DFT results

## Sr₃Al₂SnO₉ [#164]
HISS results
remark: doubtful: the average over energy may be far from the value at the Fermi level itself, and can even change the other way
D(E) averaged from about 0.4 eV below to about 0.4 eV above E_F: 0.431 states/eV per atom

## Li2BiPuO6 [R-3]
r²SCAN results
magnitude of m_s(Pu) with SOC: 1.11 μB

## non-crystalline 42.1SiO₂-40.9CaO-17Al₂O₃ (mol%)
r²SCAN+rVV10 results
remark: a learned potential made the glass
constant-volume specific heat (harmonic approximation, 100 K): 0.283 J g⁻¹ K⁻¹
constant-volume specific heat (harmonic approximation, 150 K): 0.440 J g⁻¹ K⁻¹
constant-volume specific heat (harmonic approximation, 200 K): 0.565 J g⁻¹ K⁻¹
constant-volume specific heat (harmonic approximation, 250 K): 0.665 J g⁻¹ K⁻¹
constant-volume specific heat (harmonic approximation, 300 K): 0.744 J g⁻¹ K⁻¹
constant-volume specific heat (harmonic approximation, 400 K): 0.858 J g⁻¹ K⁻¹

## La₃BiO₃(100) [#12], outermost layer O, subsurface La₂Bi
r²SCAN results
occupied surface-state energy referenced to the valence band top: 0.35 eV
isotropic part of the surface stress tensor (positive for tension): 0.9 N/m

## MgZn₂N₂ [#164]
HSE06 + spin-orbit coupling results
ratio of a-axis electrical conductivity to relaxation time at 900 K without doping: 0.00084 ×10¹⁸ per Ω m s
σ_cc/τ at zero doping and T = 900 K: 0.0010 ×10¹⁸ per Ω m s

## NbNi6Al [P-6m2]
r²SCAN+rVV10 results
remark: doubtful: it includes the strain energy of another functional's geometry
heat of formation: -0.33 eV atom⁻¹

## ScIrCuSn [F-43m]
r²SCAN results
imaginary part of the interband dielectric function at 0.5 eV: 57
imaginary part of the interband dielectric function at 0.75 eV: 11
imaginary part of the interband dielectric function at 1 eV: 3.9
imaginary part of the interband dielectric function at 1.25 eV: 2.7
imaginary part of the interband dielectric function at 1.5 eV: 16
imaginary part of the interband dielectric function at 2 eV: 14

## β-FeP₄ [#15]
r²SCAN results
E_hull: 0.0 meV atom⁻¹
cohesive energy: 3.99 eV atom⁻¹
calculated density: 4.12 g cm⁻³
expt.: FeP4 (monoclinic, P21/c): density 4.13 g/cm³ (298 K, X-ray density)

## Mg3Sn(CO3)4 [R32]
GW (G0W0@r²SCAN) results
theoretical minimum direct band gap: 6.60 eV
quasiparticle residue at the top of the valence band: 0.81
quasiparticle weight at the conduction band minimum: 0.83
theoretical E_gap with SO coupling: 6.42 eV
theoretical direct gap E_g,dir with spin-orbit coupling included: 6.42 eV

## cubic CdSe (110)/CaF₂ (110) interface
r²SCAN+rVV10 results
ideal work of separation: 0.30 J/m2
minimum atom–atom distance between film and substrate: 2.26 Å
interface dipole: 1.03 eV

## Ba3CePu2O9 [P-3m1]
HSE results
theoretical band gap: 3.18 eV

## C₄H₁₀DyN₃O₁₂ [#2]
HSE results
remark: 4f levels left out
theoretical minimum direct band gap: 5.19 eV